Computed values

tetragonal La9CSb5O4 (space group P4/n) was studied in r2SCAN+rVV10, where its elastic constant C16 equals -16.8 GPa.